First-principles data

At the PBE0 level, the complex formed by interstitial F and interstitial F (F_i–F_i) in cubic indium oxide (remark: F_i–F_i(+1) can rearrange into a lower defect; F_i–F_i(0) can rearrange into a lower defect; F_i–F_i can rearrange into a lower defect) shows a (+1/0) charge transition level above the VBM of 0.61 eV. According to HSE06, substitutional Si on the Ga site (SiGa) in AGGS in I-4, #82 has a (+1/−1) charge transition level above the VBM of 2.33 eV and a (+1/−1) charge transition level below the CBM of 0.74 eV. According to HSE06, the complex formed by interstitial H and interstitial O (H_i–O_i) in 4H-silicon carbide in P6_3mc, #186 (remark: at or just beyond a band edge in HSE06) has a (−1/−3) charge transition level above the VBM of 3.22 eV and a (−1/−3) charge transition level below the CBM of -0.08 eV. According to r²SCAN+rVV10 with HSE06 band edges, a Ba-site vacancy (VBa) in Ba2Ge2Te5 in Pna2_1, #33 (Wyckoff position 4a (0.18, 0.06, 0.48)) (remark: further charges may be stable) has a (−1/−2) charge transition level above the VBM of 0.63 eV and a (−1/−2) charge transition level below the CBM of 0.72 eV. According to HSE06, Tm on Mg's site in MgO in Fm-3m (remark: further charges may be stable; 4f levels left out) has a (+1/0) charge transition level above the VBM of 6.49 eV and a (+1/0) charge transition level below the CBM of 0.05 eV. At the r²SCAN with HSE06 band edges level, a Nb antisite on the Sr site (NbSr) in Sr2NbN3 in C2/c, #15 (Wyckoff position 8f (0.23, 0.12, 0.42)) shows a (0/−1) charge transition level above the VBM of 3.02 eV. According to DD-RSH-CAM, substitutional Si on the Hf site (SiHf) in monoclinic hafnium oxide in P2_1/c, #14 has a (+3/+2) charge transition level above the VBM of 1.14 eV, a (+3/+2) charge transition level below the CBM of 5.73 eV, a (+2/0) charge transition level above the VBM of 1.98 eV and a (+2/0) charge transition level below the CBM of 4.89 eV. According to r²SCAN with HSE06 band edges, a Ga-site vacancy (VGa) in ordered Ga0.875Al0.125P in F-43m, #216 (Wyckoff position 4a (0, 0, 0)) (remark: further charges may be stable) has a (−1/−2) charge transition level above the VBM of 1.09 eV, a (−1/−2) charge transition level below the CBM of 1.18 eV, a (−2/−3) charge transition level above the VBM of 1.34 eV and a (−2/−3) charge transition level below the CBM of 0.93 eV. According to r²SCAN with HSE06 band edges, substitutional Cl on the O site (ClO) in CaNb2O4 in Pbcm, #57 (Wyckoff position 4d (0.49, 0.64, 0.25)) (remark: further charges may be stable) has a (0/−1) charge transition level above the VBM of 1.06 eV. At the r²SCAN+rVV10 with HSE06 band edges level, substitutional N on the Se site (NSe) in Ag2CdSiSe3S in Cm, #8 (4b (0.12, 0.22, 0.72)) shows a (0/−1) charge transition level above the VBM of 0.14 eV and a (0/−1) charge transition level below the CBM of 1.37 eV. At the r²SCAN with HSE06 band edges level, Co on Zn's site in ZnGa2S4 in P-42m (remark: further charges may be stable) shows a (+1/0) charge transition level above the VBM of 0.60 eV, a (+1/0) charge transition level below the CBM of 2.57 eV, a (0/−1) charge transition level above the VBM of 2.63 eV and a (0/−1) charge transition level below the CBM of 0.55 eV. According to r²SCAN with HSE06 band edges, substitutional N on the Se site (NSe) in Zn3Se2S in Cc, #9 (Wyckoff position 4a (0.38, 0.08, 0.13)) has a (0/−1) charge transition level above the VBM of 0.09 eV and a (0/−1) charge transition level below the CBM of 2.59 eV.